[r2SCAN] PdCuAuIn (space group No. 216): number of 4d electrons per palladium atom in filled states = 9.4, band center ε_4d − E_F of occupied Pd states = -2.95 eV, number of 3d electrons per copper atom in filled states = 9.8, band center ε_3d − E_F of occupied Cu states = -2.50 eV, number of 5d electrons per gold atom in filled states = 9.6, band center ε_5d − E_F of occupied Au states = -5.19 eV
[r2SCAN] In₁₄SnSb (space group No. 38): number of 5p electrons per tin atom in filled states = 2.4, band center ε_5p − E_F of occupied Sn states = -2.89 eV, number of 5s electrons per antimony atom in filled states = 1.6, band center ε_5s − E_F of occupied Sb states = -8.99 eV, number of 5p electrons per antimony atom in filled states = 3.3, band center ε_5p − E_F of occupied Sb states = -2.76 eV
[r2SCAN] Ni₂RhPtGe₂ (space group No. 99): number of 4s electrons per germanium atom in filled states = 1.4, band center ε_4s − E_F of occupied Ge states = -9.89 eV, number of 4p electrons per germanium atom in filled states = 2.9, band center ε_4p − E_F of occupied Ge states = -4.58 eV
[r2SCAN] KBi₃O₄Br₂ (space group No. 38): number of 2p electrons per oxygen atom in filled states = 5.0, VBM-referenced center of mass of the occupied O 2p partial DOS = -2.17 eV, number of 4p electrons per bromine atom in filled states = 5.6, VBM-referenced center of mass of the occupied Br 4p partial DOS = -1.18 eV
[r2SCAN] WRh5Ga4 (space group P4/mmm): number of 4p electrons per gallium atom in filled states = 2.1, band center ε_4p − E_F of occupied Ga states = -4.76 eV
[r2SCAN] PrZnSbO (space group P4/nmm): number of 5d electrons per praseodymium atom in filled states = 1.4, VBM-referenced center of mass of the occupied Pr 5d partial DOS = -4.49 eV, number of 3d electrons per zinc atom in filled states = 10, VBM-referenced center of mass of the occupied Zn 3d partial DOS = -7.80 eV, number of 5s electrons per antimony atom in filled states = 1.7, VBM-referenced center of mass of the occupied Sb 5s partial DOS = -9.55 eV
[r2SCAN] ScPd₈ (space group No. 139): number of 3d electrons per scandium atom in filled states = 1.6, band center ε_3d − E_F of occupied Sc states = -2.61 eV, number of 4d electrons per palladium atom in filled states = 9.3, band center ε_4d − E_F of occupied Pd states = -2.55 eV
[r2SCAN] La₂PdAl (space group No. 123): number of 3p electrons per aluminum atom in filled states = 1.9, band center ε_3p − E_F of occupied Al states = -1.41 eV
[r2SCAN] K₂TlLaO₄ (space group No. 10): number of 3p electrons per potassium atom in filled states = 5.9, VBM-referenced center of mass of the occupied K 3p partial DOS = -12.24 eV, number of 6s electrons per thallium atom in filled states = 0.9, VBM-referenced center of mass of the occupied Tl 6s partial DOS = -4.82 eV, number of 6p electrons per thallium atom in filled states = 0.7, VBM-referenced center of mass of the occupied Tl 6p partial DOS = -2.06 eV
[r2SCAN+rVV10] Ag₂HgSnI₆ (space group No. 1): number of 5p electrons per tin atom in filled states = 1.7, number of 5p electrons per iodine atom in filled states = 5.4, VBM-referenced center of mass of the occupied I 5p partial DOS = -2.16 eV
[r2SCAN] CaHfRh4Si4 (space group P4/mmm): number of 5d electrons per hafnium atom in filled states = 2.9, band center ε_5d − E_F of occupied Hf states = -2.66 eV, number of 4d electrons per rhodium atom in filled states = 8.4, band center ε_4d − E_F of occupied Rh states = -3.49 eV, number of 3p electrons per silicon atom in filled states = 2.9, band center ε_3p − E_F of occupied Si states = -4.13 eV
[r2SCAN+rVV10] Tl₂AgSn₃S₈ (space group No. 160): number of 6s electrons per thallium atom in filled states = 1.9, band center ε_6s − E_F of occupied Tl states = -4.73 eV, number of 6p electrons per thallium atom in filled states = 0.8, number of 4d electrons per silver atom in filled states = 9.6, band center ε_4d − E_F of occupied Ag states = -4.05 eV, number of 5s electrons per tin atom in filled states = 1.2
[r2SCAN+rVV10] RbBaCuCl4 (space group P21/m): number of 3p electrons per chlorine atom in filled states = 5.7, VBM-referenced center of mass of the occupied Cl 3p partial DOS = -3.63 eV
[r2SCAN] Mg3PtAg2 (space group P4/mmm): number of 5d electrons per platinum atom in filled states = 9.5, band center ε_5d − E_F of occupied Pt states = -3.29 eV, number of 4d electrons per silver atom in filled states = 9.9, band center ε_4d − E_F of occupied Ag states = -5.38 eV
[r2SCAN] ordered Na₀.₇₅Li₀.₂₅H (space group No. 65): number of 1s electrons per hydrogen atom in filled states = 1.6, VBM-referenced center of mass of the occupied H 1s partial DOS = -1.08 eV
[r2SCAN] Gd₂RuO₆ (space group No. 15): number of 2p electrons per oxygen atom in filled states = 4.8, VBM-referenced center of mass of the occupied O 2p partial DOS = -2.96 eV
[r2SCAN] Ga3AlN4 (space group P-43m): number of 2p electrons per nitrogen atom in filled states = 4.3, VBM-referenced center of mass of the occupied N 2p partial DOS = -2.61 eV
[r2SCAN+rVV10] NaAgCd2Cl6 (space group C2/c): number of 4d electrons per silver atom in filled states = 9.9, VBM-referenced center of mass of the occupied Ag 4d partial DOS = -1.55 eV, number of 4d electrons per cadmium atom in filled states = 10, VBM-referenced center of mass of the occupied Cd 4d partial DOS = -7.88 eV, number of 3p electrons per chlorine atom in filled states = 5.7, VBM-referenced center of mass of the occupied Cl 3p partial DOS = -2.69 eV
[r2SCAN+rVV10] LiAg₅Br₂Cl₄ (space group No. 38): number of 4d electrons per silver atom in filled states = 9.9, VBM-referenced center of mass of the occupied Ag 4d partial DOS = -2.42 eV, number of 4p electrons per bromine atom in filled states = 5.5, VBM-referenced center of mass of the occupied Br 4p partial DOS = -2.78 eV, number of 3p electrons per chlorine atom in filled states = 5.6, VBM-referenced center of mass of the occupied Cl 3p partial DOS = -3.29 eV
[r2SCAN+rVV10] K₂CaPbBr₆ (space group No. 14): number of 3p electrons per potassium atom in filled states = 6.0, VBM-referenced center of mass of the occupied K 3p partial DOS = -12.02 eV, number of 6s electrons per lead atom in filled states = 2.0, VBM-referenced center of mass of the occupied Pb 6s partial DOS = -6.11 eV, number of 6p electrons per lead atom in filled states = 1.4, number of 4p electrons per bromine atom in filled states = 5.6
[r2SCAN] KCO (space group No. 139): number of 3p electrons per potassium atom in filled states = 6.0, VBM-referenced center of mass of the occupied K 3p partial DOS = -13.75 eV, number of 2p electrons per carbon atom in filled states = 2.5, VBM-referenced center of mass of the occupied C 2p partial DOS = -3.88 eV, number of 2p electrons per oxygen atom in filled states = 4.8, VBM-referenced center of mass of the occupied O 2p partial DOS = -4.79 eV
[r2SCAN+rVV10] Na5BaCl7 (space group Cmcm): number of 5p electrons per barium atom in filled states = 6.0, VBM-referenced center of mass of the occupied Ba 5p partial DOS = -10.31 eV, number of 3p electrons per chlorine atom in filled states = 5.8, VBM-referenced center of mass of the occupied Cl 3p partial DOS = -0.90 eV
[r2SCAN] Na4CdUO6 (space group C2/m): number of 4d electrons per cadmium atom in filled states = 9.9, VBM-referenced center of mass of the occupied Cd 4d partial DOS = -6.75 eV, number of 6d electrons per uranium atom in filled states = 1.8, VBM-referenced center of mass of the occupied U 6d partial DOS = -3.00 eV, number of 5f electrons per uranium atom in filled states = 2.5, VBM-referenced center of mass of the occupied U 5f partial DOS = -1.63 eV
[r2SCAN] FeCoRh4Ga2 (space group P4/mmm): number of 3d electrons per iron atom in filled states = 6.4, band center ε_3d − E_F of occupied Fe states = -3.90 eV, number of 3d electrons per cobalt atom in filled states = 7.6, band center ε_3d − E_F of occupied Co states = -2.09 eV, number of 4d electrons per rhodium atom in filled states = 8.4, band center ε_4d − E_F of occupied Rh states = -2.80 eV
[r2SCAN+rVV10] C₉H₉N₃O₆ (space group No. 2): number of 2p electrons per carbon atom in filled states = 2.5, VBM-referenced center of mass of the occupied C 2p partial DOS = -4.69 eV, number of 1s electrons per hydrogen atom in filled states = 0.7, VBM-referenced center of mass of the occupied H 1s partial DOS = -4.95 eV, number of 2p electrons per oxygen atom in filled states = 4.4, VBM-referenced center of mass of the occupied O 2p partial DOS = -3.11 eV
[r2SCAN] BaNiS₂ (space group No. 129): number of 5p electrons per barium atom in filled states = 6.0, band center ε_5p − E_F of occupied Ba states = -12.75 eV, number of 3d electrons per nickel atom in filled states = 8.6, band center ε_3d − E_F of occupied Ni states = -2.46 eV, number of 3p electrons per sulfur atom in filled states = 5.1, band center ε_3p − E_F of occupied S states = -2.98 eV
[r2SCAN+rVV10] C₁₂H₉N₅PtS₂ (space group No. 2): number of 1s electrons per hydrogen atom in filled states = 0.6, VBM-referenced center of mass of the occupied H 1s partial DOS = -6.45 eV, number of 3p electrons per sulfur atom in filled states = 4.2, VBM-referenced center of mass of the occupied S 3p partial DOS = -3.23 eV
[r2SCAN] LiIrGe (space group No. 129): number of 5d electrons per iridium atom in filled states = 8.2, band center ε_5d − E_F of occupied Ir states = -2.75 eV, number of 4s electrons per germanium atom in filled states = 1.5, band center ε_4s − E_F of occupied Ge states = -8.50 eV, number of 4p electrons per germanium atom in filled states = 2.9, band center ε_4p − E_F of occupied Ge states = -3.17 eV
[r2SCAN] Rh₂FeAl (space group No. 225): number of 4d electrons per rhodium atom in filled states = 8.4, band center ε_4d − E_F of occupied Rh states = -3.56 eV, number of 3d electrons per iron atom in filled states = 6.4, band center ε_3d − E_F of occupied Fe states = -4.43 eV, number of 3p electrons per aluminum atom in filled states = 2.3, band center ε_3p − E_F of occupied Al states = -4.46 eV
[r2SCAN] Li₅TcO₅ (space group No. 12): number of 4d electrons per technetium atom in filled states = 4.6, VBM-referenced center of mass of the occupied Tc 4d partial DOS = -4.57 eV, number of 2p electrons per oxygen atom in filled states = 5.2, VBM-referenced center of mass of the occupied O 2p partial DOS = -3.62 eV
[r2SCAN] ThPtH (space group P21/m): number of 1s electrons per hydrogen atom in filled states = 1.1, band center ε_1s − E_F of occupied H states = -5.00 eV
[r2SCAN] Mg4Pd2Zn3 (space group P-3m1): number of 4d electrons per palladium atom in filled states = 9.7, band center ε_4d − E_F of occupied Pd states = -3.29 eV, number of 3d electrons per zinc atom in filled states = 10, band center ε_3d − E_F of occupied Zn states = -7.69 eV